Calculated properties

DFT-r2SCAN run on tetragonal Al5NiY (space group P4/mmm) finished: average volume of yttrium atoms by Bader partitioning = 15.2 Å3, average volume of nickel atoms by Bader partitioning = 28.7 Å3, average volume of aluminum atoms by Bader partitioning = 15.2 Å3
DFT-r2SCAN run on orthorhombic RhZrHf (space group Cmcm) finished: average volume of hafnium atoms by Bader partitioning = 17.3 Å3, average volume of zirconium atoms by Bader partitioning = 16.0 Å3, average volume of rhodium atoms by Bader partitioning = 22.5 Å3
DFT-r2SCAN run on BaCa2Rh (space group Cmcm) finished: average volume of barium atoms by Bader partitioning = 37.2 Å3, average volume of calcium atoms by Bader partitioning = 25.6 Å3, average volume of rhodium atoms by Bader partitioning = 48.4 Å3
DFT-r2SCAN run on tetragonal LiCmTiO4 (space group P4/nmm) finished: average volume of lithium atoms by Bader partitioning = 3.1 Å3, average QTAIM atomic volume of Cm = 16.4 Å3, average volume of titanium atoms by Bader partitioning = 7.1 Å3, average volume of oxygen atoms by Bader partitioning = 14.1 Å3
DFT-r2SCAN run on tetragonal AgPt6Mn (space group P4/mmm) finished: average volume of manganese atoms by Bader partitioning = 9.5 Å3, average volume of platinum atoms by Bader partitioning = 16.6 Å3, average volume of silver atoms by Bader partitioning = 13.4 Å3
DFT-r2SCAN run on orthorhombic ordered W0.375Mo0.625 (space group Cmmm) finished: average volume of tungsten atoms by Bader partitioning = 16.7 Å3, average volume of molybdenum atoms by Bader partitioning = 15.2 Å3
DFT-r2SCAN run on trigonal Ag2ScYGe2 (space group P3m1) finished: average volume of yttrium atoms by Bader partitioning = 15.9 Å3, average volume of scandium atoms by Bader partitioning = 12.0 Å3, average volume of silver atoms by Bader partitioning = 22.0 Å3, average volume of germanium atoms by Bader partitioning = 23.8 Å3
DFT-r2SCAN run on orthorhombic ThCe2S5 (space group Pnma) finished: average volume of cerium atoms by Bader partitioning = 20.1 Å3, average volume of thorium atoms by Bader partitioning = 19.9 Å3, average volume of sulfur atoms by Bader partitioning = 26.3 Å3
DFT-r2SCAN run on hexagonal Sn2Ni3Sr (space group P63/mmc) finished: average volume of strontium atoms by Bader partitioning = 20.4 Å3, average volume of nickel atoms by Bader partitioning = 15.3 Å3, average volume of tin atoms by Bader partitioning = 25.3 Å3
DFT-r2SCAN run on orthorhombic InLa (space group Cmcm) finished: average volume of lanthanum atoms by Bader partitioning = 28.2 Å3, average volume of indium atoms by Bader partitioning = 38.5 Å3
DFT-r2SCAN run on Y2Pd5Cu5 (space group Pmmm) finished: average volume of yttrium atoms by Bader partitioning = 15.9 Å3, average volume of palladium atoms by Bader partitioning = 19.1 Å3, average volume of copper atoms by Bader partitioning = 13.3 Å3
DFT-r2SCAN run on orthorhombic Ga2Rh3Ni3 (space group Pmmm) finished: average volume of nickel atoms by Bader partitioning = 10.9 Å3, average volume of rhodium atoms by Bader partitioning = 15.5 Å3, average volume of gallium atoms by Bader partitioning = 10.7 Å3